DFT results

compound & symmetry & system & functional & remark & result \\
\hline
F5 O1 Rb2 Sb1 & I4mm & - & DFT (r2SCAN) & - & hole mass (in the ab plane) 4.5 m_e \\
Fe5Co4Ni & P4/mmm & - & DFT (r2SCAN) & - & density of states within about 0.2 eV of the Fermi level 0.639 states/eV per atom; spin polarisation near the Fermi level -60.34 %; largest spin moment on one atom 2.999 μB \\
Ra3In2O5Br2 & I4/mmm & - & DFT (r2SCAN) & - & calculated least direct gap 2.18 eV; calculated band gap with spin-orbit coupling 1.69 eV \\
Cr3Si on H-terminated diamond(111) & - & - & r2SCAN with HSE06 band edges & this method failed its lab check & electron barrier 4.84 eV; hole barrier 0.46 eV \\
V2WMo & Fm-3m & - & hybrid DFT (HSE06) & - & density of states within about 0.2 eV of the Fermi level 0.674 states/eV per atom; mean Fermi velocity 6.612 10⁵ m/s \\
kyanite (Al2SiO5) & - & Si interstitial (Si_{i}) & r2SCAN with HSE06 band edges & - & zero phonon line (electron capture at charge +3) 4.24 eV; relaxation energy (electron capture at charge +3) 2.27 eV; emission peak if radiative (electron capture at charge +3) 1.97 eV; emission width at 300 K (electron capture at charge +3) 1.01 eV \\
Ba1 Cu1 Sb1(10-12) surface & P6_3/mmc & terminated by CuSb over 2 Ba & r2SCAN+rVV10 & - & tensile surface stress averaged over directions 0.1 N/m \\
As2 Hf1 Sc1 Ti2 & I4mm & - & DFT (r2SCAN) & - & field gradient Vzz (Sc) -2.41 ×10²¹ V/m²; field gradient's asymmetry (Sc) 0.01; quadrupole coupling size (Sc) 12.8 MHz; highest NQR line (Sc) 2.75 MHz; field gradient Vzz (Hf) -16.3 ×10²¹ V/m²; field gradient's asymmetry (Hf) 0.01 \\
LiCuSb & F-43m & (111) surface, another cut & DFT (r2SCAN) & - & surface energy 0.82 J/m² \\
V4CP2 & P-62m & - & DFT (r2SCAN) & - & electrons per atom (filled shells, V 3d) 4.0; band centre from the Fermi level (filled shells, V 3d) -2.65 eV; electrons per atom (filled shells, C 2p) 3.3; band centre from the Fermi level (filled shells, C 2p) -4.58 eV; electrons per atom (filled shells, P 3p) 3.7; band centre from the Fermi level (filled shells, P 3p) -4.86 eV \\
CdGaSbSe & Pca21 & (010) surface & r2SCAN+rVV10 & - & surface ionization energy 5.01 eV \\
Hf1 P2 Pd2 & P-3m1 & - & SevenNet-0 (machine-learned potential) & - & elastic constant C44 38.01 GPa; Poisson's ratio (Hill average) 0.415; longitudinal speed of sound in a polycrystal 4.542 km/s; transverse speed of sound in a polycrystal 1.727 km/s; elastic Debye temperature 228.9 K \\